{"compound": "KCd(CO3)F", "space_group": "P-6c2", "method": "r²SCAN", "maximum thickness-shear-mode (TSM) coupling coefficient k² [%]": 1.5, "largest thin-film piezoelectric coefficient e31,f [C/m2]": 0.23, "maximum piezoelectric energy-harvesting figure of merit (FOM) [GPa]": 0.67}
{"compound": "SrLa2Se4", "space_group": "I-42d", "method": "r²SCAN+rVV10 and r²SCAN", "maximum thickness-shear-mode (TSM) coupling coefficient k² [%]": 1.7, "largest thin-film piezoelectric coefficient e31,f [C/m2]": 0.36, "maximum piezoelectric energy-harvesting figure of merit (FOM) [GPa]": 0.77}
{"compound": "Ba3YFe2O9", "space_group": "P3m1", "method": "r²SCAN+U and HSE06", "maximum thickness-shear-mode (TSM) coupling coefficient k² [%]": 0.3, "largest thin-film piezoelectric coefficient e31,f [C/m2]": 0.45, "maximum piezoelectric energy-harvesting figure of merit (FOM) [GPa]": 0.64}
{"compound": "MnGaMoO6", "space_group": "P42nm", "method": "r²SCAN+U and HSE06", "maximum thickness-shear-mode (TSM) coupling coefficient k² [%]": 0.2, "largest thin-film piezoelectric coefficient e31,f [C/m2]": 0.32, "maximum piezoelectric energy-harvesting figure of merit (FOM) [GPa]": 0.42}
{"compound": "YNbIr2Sb2", "space_group": "Pmn21", "method": "r²SCAN", "maximum thickness-shear-mode (TSM) coupling coefficient k² [%]": 0.3, "largest thin-film piezoelectric coefficient e31,f [C/m2]": 0.20, "maximum piezoelectric energy-harvesting figure of merit (FOM) [GPa]": 0.21}
{"compound": "SrCu2GeSe4", "space_group": "Ama2", "method": "r²SCAN", "maximum thickness-shear-mode (TSM) coupling coefficient k² [%]": 0.8, "largest thin-film piezoelectric coefficient e31,f [C/m2]": 0.26, "maximum piezoelectric energy-harvesting figure of merit (FOM) [GPa]": 0.61}
{"compound": "MgMnTe2", "space_group": "P-4m2", "method": "r²SCAN+rVV10 and PBEsol+U", "maximum thickness-shear-mode (TSM) coupling coefficient k² [%]": 1.0, "largest thin-film piezoelectric coefficient e31,f [C/m2]": 0.12, "maximum piezoelectric energy-harvesting figure of merit (FOM) [GPa]": 0.2}
{"compound": "Gd3Lu13O24", "space_group": "C2", "method": "r²SCAN and HSE06", "maximum thickness-shear-mode (TSM) coupling coefficient k² [%]": 0.0, "largest thin-film piezoelectric coefficient e31,f [C/m2]": 0.05, "maximum piezoelectric energy-harvesting figure of merit (FOM) [GPa]": 0.03}
{"compound": "Y6FeSi2S14", "space_group": "P3", "method": "r²SCAN and HSE06", "maximum thickness-shear-mode (TSM) coupling coefficient k² [%]": 28.1, "largest thin-film piezoelectric coefficient e31,f [C/m2]": 2.00, "maximum piezoelectric energy-harvesting figure of merit (FOM) [GPa]": 17.8}
{"compound": "Ag2In2Te3S", "space_group": "C2", "method": "r²SCAN+rVV10 and r²SCAN", "maximum thickness-shear-mode (TSM) coupling coefficient k² [%]": 1.5, "largest thin-film piezoelectric coefficient e31,f [C/m2]": 0.24, "maximum piezoelectric energy-harvesting figure of merit (FOM) [GPa]": 0.6}
{"compound": "Ge3N4", "space_group": "I-43d", "method": "r²SCAN", "maximum thickness-shear-mode (TSM) coupling coefficient k² [%]": 0.4, "largest thin-film piezoelectric coefficient e31,f [C/m2]": 0.24, "maximum piezoelectric energy-harvesting figure of merit (FOM) [GPa]": 0.6}
{"compound": "LaP3O9·3H2O", "space_group": "P-6", "method": "r²SCAN", "maximum thickness-shear-mode (TSM) coupling coefficient k² [%]": 2.0, "largest thin-film piezoelectric coefficient e31,f [C/m2]": 0.21, "maximum piezoelectric energy-harvesting figure of merit (FOM) [GPa]": 0.72}